- CaMg5Zn3P6 in P31m: r2SCAN theoretical density 3.18 g/cm3, E_compound − E_competing phases 28 meV/atom, E_coh 3.11 eV atom⁻¹
- rhombohedral Sb in R-3m, at 300 K: r²SCAN+rVV10 cubic anharmonic force as a percentage of the harmonic force at classical thermal displacements 22, percentage share of four-phonon interactions in the scattering of heat-conducting phonons 17, percent of lattice heat conduction due to interband phonon tunneling 1
- Rb3Li2AuF9 in P-3m1: r²SCAN shifted to the HSE06 gap theoretical onset–gap separation (E_onset − E_gap) 0.04 eV, absorption threshold for vertical transitions at α = 10 μm⁻¹ 2.59 eV, direct absorption coefficient at 589 nm 1.7 per μm, ideal solar cell efficiency η (thickness L = 0.5 μm, direct absorption) 11.7 %
- MgNiGe2O6 in C2/c, #15: r²SCAN+U hole effective mass along c 1.8 m_0, b-axis hole mass mh,b 8.4 m_0
- Rh4AlSi3 in R3, #146: r2SCAN bulk resistivity times mean free path along the axis where the product is largest 16.0 ×10⁻¹⁶ Ω m²
- Ba4InO in Cmcm, #63: r2SCAN width of the spectral range with hyperbolic behavior 0.00 eV, C* value in CIELAB colour space 7, L* 71, colour coordinate a* 1, yellowness (b*) 6, solar absorptivity of a planar surface 53 %
- Sc4CoZn3 in P4/mmm: r2SCAN total magnetic moment per atom 0.00 μ_B/atom
- Sc6ZnTe2 in P-62m, #189, (10-10)-oriented surface, 13.3-Å-thick slab: PBEsol mean density of states in a window of roughly ±0.2 eV centred on EF 1.273 states/eV per atom
- Li2Cd2Ag in P4/m, #83, periodic 1/1 multilayer: r2SCAN theoretical density 6.510 g/cm3, c lattice constant 3.772 angstrom, mean bond length at the Cd site for 12-fold coordination 2.944 angstrom
- BaS3 in P-42_1m, #113: r²SCAN and r²SCAN+rVV10 refractive index n⊥ for polarisation normal to c 2.417, n (E ∥ c) 2.267
- V4Se4Br3Cl in Cm, #8: r²SCAN+D3(BJ) formation energy -1.20 eV atom⁻¹
- YAsO3 in R3m, #160, at a temperature of 300 K: r2SCAN frequency at 50% cumulative lattice thermal conductivity 46 cm⁻¹, frequency at 90% cumulative lattice thermal conductivity 103 cm⁻¹
- ThAl4C4 in I4/m, #87: r2SCAN mh (∥ ab) 0.81 m_0, hole effective mass along c 1.8 m_0
- Ba2Mg2Sb3 in C2/m, #12, uniaxial strain ε = +1% along [001]: PET-OMat-S (machine-learned potential) cell volume per atom 35.3 Å³/atom
- HfZrPtSe6 in Cm, #8, sheet, 2 monolayers: r²SCAN+rVV10 surface ionization potential 5.68 eV
- C15H11NO3 in P-1, #2: r²SCAN+rVV10 shifted to the HSE06 gap absorption threshold for vertical transitions at α = 1 μm⁻¹ 3.68 eV, theoretical onset–gap separation (E_onset − E_gap) 0.08 eV, absorption threshold for vertical transitions at α = 10 μm⁻¹ 3.69 eV, direct absorption coefficient at 589 nm 0.00 per μm, ideal solar cell efficiency η (thickness L = 0.5 μm, direct absorption) 0.6 %